With optPBE-vdW, we obtain for MnRh [Pm-3m] a unit cell volume of 28.04 Å³, a number of formula units Z of 1 and a volume per atom of 14.02 Å³. Calculations on orthorhombic MgZnO2 [Pmc2_1, orthorhombic] with r2SCAN yield a unit cell volume (8 atoms) of 94.48 Å³. Calculations on Magnéli phase tetravanadium heptoxide with HSE06 yield a unit cell volume (Z = 2) of 221.3 Å³. With PET-OMat-S (machine-learned potential), we obtain for monoclinic TaNb7C8 [P2/m, monoclinic] a unit cell volume (16 atoms) of 182.5 Å³ and a volume per atom of 11.40 Å³. Calculations on rhombohedral CsCa2InCl6 [R3, rhombohedral] with LDA yield a unit cell volume (hexagonal axes, 30 atoms) of 845.9 Å³ and a volume per atom of 28.20 Å³. With r²SCAN+rVV10, we obtain for orthorhombic CuBe2AlTe4 [Pmn2_1, orthorhombic] a unit cell volume of 394.7 Å³, a number of atoms in the cell of 16 and a volume per atom of 24.67 Å³. Calculations on FeBe2 [P-62m] with PBE yield a unit cell volume of 75.33 Å³ and a number of formula units Z of 3. Calculations on rhombohedral RbAmO2F2 [R-3m, rhombohedral] with r2SCAN (remark: doubtful: the cells may be in different spin or electronic states, so their differences needn't come from the stated change) yield a unit cell volume (hexagonal axes) of 313.0 Å³, a number of atoms in the cell of 18 and a volume per atom of 17.39 Å³.